According to r2SCAN+rVV10, Ga2 Se4 Te1 (#87) has a field gradient Vzz (Ga) of -1.99 ×10²¹ V/m², a field gradient's asymmetry (Ga) of 0.00, a quadrupole coupling size (Ga) of 8.22 MHz, a highest NQR line (Ga) of 4.11 MHz, a field gradient Vzz (Te) of -127 ×10²¹ V/m² and a field gradient's asymmetry (Te) of 0.00.